DFT results

| Compound | Space group | Theory | Unit cell volume [Å³] | Number of formula units Z |
|---|---|---|---|---|
| monoclinic SrB$_4$N$_4$Te | P2$_1$/m | r2SCAN+rVV10 | 298.2 | 2 |